Computed values

## triclinic C12H12CoN2O6V2 in No. 2
r²SCAN+rVV10 results
bulk modulus: 21 GPa

## TiNiP in Pnma
DFT (r2SCAN) results
bulk modulus: 205 GPa

## Sr7CaN4 in R3m
PET-MAD-S 1.6 (machine-learned potential) results
bulk modulus: 28 GPa

## tetragonal lithium aluminum telluride in No. 122
r²SCAN+rVV10 results
bulk modulus: 32 GPa

## monoclinic Ti-Nb-Mo compound Ti2NbMo5 in No. 12
hybrid DFT (HSE06) results
bulk modulus: 223 GPa

## monoclinic barium titanium tantalum oxide (Ba3Ti4Ta4O21) in No. 15
DFT (r2SCAN) results
bulk modulus: 152 GPa

## tetragonal Ta-V-Ru compound Ta5VRu4 in No. 123
DFT (r2SCAN) results
bulk modulus: 251 GPa

## Ho2Ni5B4 in C2/m
DFT (r2SCAN) results
bulk modulus: 171 GPa

## cubic Li-Hf-Ir-Sn compound LiHfIrSn in No. 216
PET-MAD-S 1.6+D3(BJ) (machine-learned potential) results
bulk modulus: 142 GPa

## hexagonal scandium platinum copper germanide (Sc3Pt3CuGe2) in No. 189
DFT (PBEsol) results
bulk modulus: 158 GPa

## tetragonal calcium cerium phosphide (CaCeP2) in No. 141
DFT (r2SCAN) results
bulk modulus: 71 GPa

## Nd2MgTiO6 in P21/c
DFT (r2SCAN) results
bulk modulus: 167 GPa